Simulation summary

[DFT (LDA)] cubic Co3Mn (Pm-3m): cell volume (Z = 1) = 39.16 Å³, volume per atom = 9.789 Å³
[BEEF-vdW] NbVCu4 (C2/m): cell volume = 161.3 Å³, number of atoms in the cell = 12, volume per atom = 13.44 Å³
[DFT-r2SCAN] tetragonal AgCuPt (I4mm): cell volume = 87.72 Å³, number of atoms in the cell = 6, volume per atom = 14.62 Å³
[MACE-MPA-0 (machine-learned potential)] trigonal In2SrGe2O8 (P-3): cell volume = 228.4 Å³, number of formula units Z = 1
[DFT-PBEsol] monoclinic GaAl2InAsSb3 (Pm): cell volume = 228.9 Å³, number of formula units Z = 1
[DFT-r2SCAN] Er2CoB6 (P4/mbm): cell volume (Z = 2) = 186.1 Å³, volume per atom = 10.34 Å³
[r²SCAN+D3(BJ)] alpha-SnO (P4/nmm): cell volume (Z = 2) = 68.86 Å³
[PBEsol+D3(BJ)] trigonal ZnMgS2 (P3m1): cell volume = 81.10 Å³, number of atoms in the cell = 4
[DFT-r2SCAN] orthorhombic Al4CaBaO8 (Imm2): cell volume = 367.9 Å³, number of atoms in the cell = 28
[DFT-PBEsol] tetragonal HfSiO4 (hafnium(IV) silicate) (I4_1/amd): cell volume (Z = 4) = 256.6 Å³
[optB86b-vdW] antifluorite dilithium telluride (Fm-3m): cell volume (12 atoms) = 273.7 Å³
[DFT-PBEsol] tetragonal LiInSe (P4/mmm): cell volume = 73.43 Å³, number of atoms in the cell = 3